Calculated properties

At the LDA level, chalcopyrite copper aluminium diselenide (space group I4̄2d) shows a calculated largest gap near EF of 0.920 eV and a calculated E_LUMO − E_HOMO of 0.920 eV. In experiments on it, the band gap is 2.67 eV (direct).